We ran DFT (r2SCAN) on CaMn4P12 (calcium manganese phosphide) (Im-3, No. 204) and found that its average Bader volume per Ca atom is 12.4 Å3, its average Bader volume per Mn atom is 10.3 Å3 and its average Bader volume per P atom is 16.6 Å3.

When intermetallic Fe3Zn4 (P6_3/m, No. 176) is calculated with DFT (r2SCAN), the average Bader volume per Fe atom is 12.3 Å3 and the average Bader volume per Zn atom is 13.4 Å3.

When Ba3MgPt2O9 (barium magnesium platinum oxide) (P-3m1, No. 164) is calculated with DFT (r2SCAN), the average Bader volume per Ba atom is 20.9 Å3, the average Bader volume per Mg atom is 4.6 Å3, the average Bader volume per Pt atom is 11.4 Å3 and the average Bader volume per O atom is 12.1 Å3.

When cubic quadruple perovskite CdMn7O12 is calculated with r2SCAN+U, the average Bader volume per Cd atom is 13.5 Å3, the average Bader volume per Mn atom is 7.9 Å3 and the average Bader volume per O atom is 11.1 Å3.

We ran DFT (r2SCAN) on intermetallic Ti3Cu2Zn3 (Immm, No. 71) and found that its average Bader volume per Ti atom is 11.7 Å3, its average Bader volume per Cu atom is 14.5 Å3 and its average Bader volume per Zn atom is 16.7 Å3.

We ran DFT (r2SCAN) on Ba3Sr3Mo2N8 (barium strontium molybdenum nitride) (P2_12_12_1, No. 19) and found that its average Bader volume per Ba atom is 26.7 Å3, its average Bader volume per Sr atom is 18.4 Å3, its average Bader volume per Mo atom is 11.8 Å3 and its average Bader volume per N atom is 19.5 Å3.

We ran r2SCAN+U on Sr2YMn3O8 (strontium yttrium manganese oxide) (P4/mmm, No. 123) and found that its average Bader volume per Sr atom is 16.2 Å3, its average Bader volume per Y atom is 11.9 Å3, its average Bader volume per Mn atom is 8.4 Å3 and its average Bader volume per O atom is 12.7 Å3.

We ran DFT (r2SCAN) on Sr2Pd4AuGe3 (P-4m2) and found that its average Bader volume per Sr atom is 18.2 Å3, its average Bader volume per Pd atom is 21.3 Å3, its average Bader volume per Au atom is 23.0 Å3 and its average Bader volume per Ge atom is 19.0 Å3.

When TbCoC (terbium cobalt carbide) (P4_2/mmc, No. 131) is calculated with DFT (r2SCAN), the average Bader volume per Tb atom is 15.9 Å3, the average Bader volume per Co atom is 16.8 Å3 and the average Bader volume per C atom is 13.4 Å3.

We ran DFT (r2SCAN) on intermetallic Y3Fe2Ru4 (P-1, No. 2) and found that its average Bader volume per Y atom is 14.6 Å3, its average Bader volume per Fe atom is 14.9 Å3 and its average Bader volume per Ru atom is 20.7 Å3.

We ran DFT (r2SCAN) on intermetallic RhPd5Zn6 (Cmmm, No. 65) and found that its average Bader volume per Rh atom is 16.7 Å3, its average Bader volume per Pd atom is 16.5 Å3 and its average Bader volume per Zn atom is 11.0 Å3.

We ran r2SCAN+rVV10 on Ga7AlSb8 (gallium aluminum antimonide) (F-43m, No. 216) and found that its average Bader volume per Ga atom is 20.6 Å3, its average Bader volume per Al atom is 10.0 Å3 and its average Bader volume per Sb atom is 37.8 Å3.

We ran DFT (r2SCAN) on Y2RhGeSi (C2/m, No. 12) and found that its average Bader volume per Y atom is 16.2 Å3, its average Bader volume per Rh atom is 21.8 Å3, its average Bader volume per Ge atom is 28.2 Å3 and its average Bader volume per Si atom is 17.7 Å3.

We ran DFT (r2SCAN) on Ag2MgTeS4 (Imma, No. 74) and found that its average Bader volume per Ag atom is 18.1 Å3, its average Bader volume per Mg atom is 5.8 Å3, its average Bader volume per Te atom is 20.0 Å3 and its average Bader volume per S atom is 24.0 Å3.

We ran r2SCAN+rVV10 on C14H20O8 (C2) and found that its average Bader volume per C atom is 7.0 Å3, its average Bader volume per H atom is 6.5 Å3 and its average Bader volume per O atom is 14.9 Å3.

When KPbScBr6 (potassium lead scandium bromide) (P-31c, No. 163) is calculated with r2SCAN+rVV10, the average Bader volume per K atom is 22.1 Å3, the average Bader volume per Pb atom is 25.5 Å3, the average Bader volume per Sc atom is 10.4 Å3 and the average Bader volume per Br atom is 41.5 Å3.